Computed values

Task: estimate the PET-OMat-S (machine-learned potential) result for Cu substituting for Ag (CuAg) in AgInSe2 [R-3m] (site fraction 1/7).
Answer: substitution energy 0.38 eV

Task: estimate the HSE06 hybrid DFT result for Sn substituting for Sb (SnSb) (6-fold site) in a sheet of Bi2Sb2S3Se3 (site fraction 1/12) (remark: doubtful: it includes the strain energy of another functional's geometry).
Answer: substitution energy -0.10 eV

Q: What does BEEF-vdW give for I substituting for S (site 1 of 3) in TiPt4S3Se7 [P3m1] (1 in 9) (remark: doubtful: it includes the strain energy of another functional's geometry)?
A: The substitution energy is 0.55 eV.

Q: What does BEEF-vdW give for Ga substituting for Si in Hf3Ni4Ge2Si2 [C2/m] (1 in 6) (remark: doubtful: it includes the strain energy of another functional's geometry)?
A: The substitution energy is 0.86 eV.

Task: estimate the r2SCAN meta-GGA result for Ge substituting for Si (GeSi) in Sc4Ga3Si [Pmm2] (site fraction 1/4).
Answer: substitution energy -0.16 eV

Task: estimate the DFT (PBEsol) result for Ti substituting for In (TiIn) in InGaAl2P4 [Amm2] (site fraction 1/4).
Answer: substitution energy 0.07 eV

Q: What does DFT-LDA give for Ge substituting for As (site 1 of 4) in Ga8As5Sb3 [Pmm2] (1 in 10) (remark: doubtful: it includes the strain energy of another functional's geometry)?
A: The substitution energy is 0.86 eV.

Q: What does HSE06 hybrid DFT give for Ag substituting for Cu (AgCu) in PtNiCuAl3 [P3m1] (site fraction 1/6)?
A: The substitution energy is 0.78 eV.

Q: What does r2SCAN+rVV10 give for Fe substituting for Pd (FePd) in Ti2IrPdCu2Al2 [P-4m2] (site fraction 1/4)?
A: The substitution energy is 1.36 eV.

Task: estimate the HSE06 hybrid DFT result for Al substituting for Mg (AlMg) in Ba4Mg3 [Cmmm] (site fraction 1/12) (remark: doubtful: it includes the strain energy of another functional's geometry).
Answer: substitution energy 0.09 eV

Task: estimate the DFT (PBEsol) result for Cu substituting for Pb in zero-dimensional perovskite Cs4PbBr6 [R-3c] (1 in 4).
Answer: substitution energy 2.42 eV

Q: What does HSE06 hybrid DFT give for Ti substituting for Sc (TiSc) (8-fold site) in Sc5Ge3 [P63/mcm] (site fraction 1/20) (remark: doubtful: it includes the strain energy of another functional's geometry)?
A: The substitution energy is 0.62 eV.

Task: estimate the SevenNet-l3i5+D3(BJ) (machine-learned potential) result for As substituting for S (AsS) (next to 2 Ac and 1 Y) in Cs2AcYS4 [P2/m] (site fraction 1/16).
Answer: substitution energy 3.22 eV

Q: What does r2SCAN meta-GGA give for Sb substituting for S (SbS) in 3R beta-CuCNS [R3m] (site fraction 1/8)?
A: The substitution energy is 1.88 eV.

Q: What does DFT-LDA give for Bi substituting for Si in Hf3Si2 [P4/mbm] (1 in 12) (remark: doubtful: it includes the strain energy of another functional's geometry)?
A: The substitution energy is 2.73 eV.

Task: estimate the DFT (PBEsol) result for As substituting for C (AsC) (next to 1 Si) in SnSi4C3Ge2 [P3m1] (site fraction 1/9).
Answer: substitution energy 1.11 eV